| compound | symmetry | theory | remark | result |
|---|---|---|---|---|
| BiCuPtS3 | P212121 | r²SCAN + spin-orbit coupling | The undoped crystal's own electrons and holes change the coefficient by 10 μV/K or more up to 10¹⁹ per cm³ at 600 K and up to 10²⁰ at 900 K, and the second set's often at heavier doping and lower temperature too. Those values, of which some even have their sign reversed, hang on the gap, and on giving electrons and holes the same relaxation time. r2SCAN usually makes a gap too narrow | undoped electrical conductivity over relaxation time along the a axis at room temperature 0.00011 ×10¹⁸ per Ω m s; undoped electrical conductivity over relaxation time along the a axis at 600 K 0.041 ×10¹⁸ per Ω m s; undoped electrical conductivity over relaxation time along the a axis at 900 K 0.38 ×10¹⁸ per Ω m s; ratio of b-axis electrical conductivity to relaxation time at room temperature without doping 0.00042 ×10¹⁸ per Ω m s; ratio of b-axis electrical conductivity to relaxation time at 600 K without doping 0.093 ×10¹⁸ per Ω m s; ratio of b-axis electrical conductivity to relaxation time at 900 K without doping 0.64 ×10¹⁸ per Ω m s |
| YPtGe₂ | Immm, orthorhombic | HSE06 + spin-orbit coupling | - | undoped electrical conductivity over relaxation time along the a axis at room temperature 360 ×10¹⁸ per Ω m s; undoped electrical conductivity over relaxation time along the a axis at 600 K 360 ×10¹⁸ per Ω m s; undoped electrical conductivity over relaxation time along the a axis at 900 K 370 ×10¹⁸ per Ω m s; ratio of b-axis electrical conductivity to relaxation time at room temperature without doping 100 ×10¹⁸ per Ω m s; ratio of b-axis electrical conductivity to relaxation time at 600 K without doping 100 ×10¹⁸ per Ω m s; ratio of b-axis electrical conductivity to relaxation time at 900 K without doping 100 ×10¹⁸ per Ω m s |
| Cu₂HgSiSeS₃ | Cm, monoclinic | r²SCAN + spin-orbit coupling | The undoped crystal's own electrons and holes change the coefficient by 10 μV/K or more up to 10¹⁸ per cm³ at 600 K and up to 10¹⁹ at 900 K, and the second set's often at heavier doping and lower temperature too. Those values, of which some even have their sign reversed, hang on the gap, and on giving electrons and holes the same relaxation time. r2SCAN usually makes a gap too narrow. HSE06 gives these bands a gap of 1.39 eV | electrical conductivity per relaxation time σ/τ of the undoped material in its most conductive direction at room temperature 2.8e-05 ×10¹⁸ per Ω m s; electrical conductivity per relaxation time σ/τ of the undoped material in its most conductive direction at 600 K 0.026 ×10¹⁸ per Ω m s; electrical conductivity per relaxation time σ/τ of the undoped material in its most conductive direction at 900 K 0.34 ×10¹⁸ per Ω m s; σ/τ (no doping, second principal direction, T = 300 K) 2e-05 ×10¹⁸ per Ω m s; σ/τ (no doping, second principal direction, T = 600 K) 0.022 ×10¹⁸ per Ω m s; σ/τ (no doping, second principal direction, T = 900 K) 0.30 ×10¹⁸ per Ω m s |
| SnGeTe₂ | R3m, rhombohedral | r²SCAN + spin-orbit coupling | The undoped crystal's own electrons and holes change the coefficient by 10 μV/K or more up to 10¹⁹ per cm³ at 300 K, up to 10²⁰ at 600 K and up to 10²⁰ at 900 K, and the second set's often at heavier doping and lower temperature too. Those values, of which some even have their sign reversed, hang on the overlap, and on giving electrons and holes the same relaxation time. r2SCAN can close a real gap. HSE06 gives these bands a gap of 0.05 eV | undoped electrical conductivity over relaxation time along the a axis at room temperature 4.9 ×10¹⁸ per Ω m s; undoped electrical conductivity over relaxation time along the a axis at 600 K 9.7 ×10¹⁸ per Ω m s; undoped electrical conductivity over relaxation time along the a axis at 900 K 16 ×10¹⁸ per Ω m s; intrinsic σ/τ along c at room temperature 4.0 ×10¹⁸ per Ω m s; intrinsic σ/τ along c at 600 K 7.9 ×10¹⁸ per Ω m s; intrinsic σ/τ along c at 900 K 13 ×10¹⁸ per Ω m s |
| MgHg₂CdS₄ | I-42m, tetragonal | r²SCAN + spin-orbit coupling | The undoped crystal's own electrons and holes change the coefficient by 10 μV/K or more up to 10¹⁸ per cm³ at 900 K, and the second set's often at heavier doping and lower temperature too. Those values hang on the gap, and on giving electrons and holes the same relaxation time. r2SCAN usually makes a gap too narrow. HSE06 gives these bands a gap of 1.74 eV | undoped electrical conductivity over relaxation time along the a axis at 600 K 8.4e-05 ×10¹⁸ per Ω m s; undoped electrical conductivity over relaxation time along the a axis at 900 K 0.0066 ×10¹⁸ per Ω m s; intrinsic σ/τ along c at 600 K 7.7e-05 ×10¹⁸ per Ω m s; intrinsic σ/τ along c at 900 K 0.0061 ×10¹⁸ per Ω m s |
| ZrNiGe | Pnma | HSE06 + spin-orbit coupling | - | intrinsic σ/τ along c at room temperature 32 ×10¹⁸ per Ω m s; intrinsic σ/τ along c at 600 K 31 ×10¹⁸ per Ω m s; intrinsic σ/τ along c at 900 K 36 ×10¹⁸ per Ω m s |
| Y2MgTe4 | C2/m | r²SCAN + spin-orbit coupling | The undoped crystal's own electrons and holes change the coefficient by 10 μV/K or more up to 10¹⁸ per cm³ at 900 K, and the second set's often at heavier doping and lower temperature too. Those values hang on the gap, and on giving electrons and holes the same relaxation time. r2SCAN usually makes a gap too narrow. HSE06 gives these bands a gap of 1.25 eV | electrical conductivity per relaxation time σ/τ of the undoped material in its most conductive direction at 600 K 0.00058 ×10¹⁸ per Ω m s; electrical conductivity per relaxation time σ/τ of the undoped material in its most conductive direction at 900 K 0.032 ×10¹⁸ per Ω m s; σ/τ (no doping, second principal direction, T = 600 K) 0.00043 ×10¹⁸ per Ω m s; σ/τ (no doping, second principal direction, T = 900 K) 0.022 ×10¹⁸ per Ω m s; undoped electrical conductivity normalised by relaxation time τ (third principal axis, 600 K) 0.00025 ×10¹⁸ per Ω m s; undoped electrical conductivity normalised by relaxation time τ (third principal axis, 900 K) 0.012 ×10¹⁸ per Ω m s |
| Ca4Te2SeS | P2/m | HSE06 + spin-orbit coupling | - | electrical conductivity per relaxation time σ/τ of the undoped material in its most conductive direction at 900 K 3.6e-05 ×10¹⁸ per Ω m s; σ/τ (no doping, second principal direction, T = 900 K) 3.5e-05 ×10¹⁸ per Ω m s; undoped electrical conductivity normalised by relaxation time τ (third principal axis, 900 K) 2.4e-05 ×10¹⁸ per Ω m s |